DFT results

BaAu2O4 [I41/a] by r²SCAN => isochoric molar heat capacity at 50 K 37.1 J/(mol K), isochoric molar heat capacity at 100 K 72.1 J/(mol K), isochoric molar heat capacity at 200 K 114.8 J/(mol K), isochoric molar heat capacity at 298 K 139.3 J/(mol K), isochoric molar heat capacity at 600 K 163.8 J/(mol K), isochoric molar heat capacity at 1000 K 170.8 J/(mol K)
SrMoF5 [C2/c, No. 15] by r²SCAN+U => isochoric molar heat capacity at 50 K 41.3 J/(mol K), isochoric molar heat capacity at 100 K 87.5 J/(mol K), isochoric molar heat capacity at 200 K 132.3 J/(mol K), isochoric molar heat capacity at 298 K 151.2 J/(mol K), isochoric molar heat capacity at 600 K 168.0 J/(mol K), isochoric molar heat capacity at 1000 K 172.2 J/(mol K)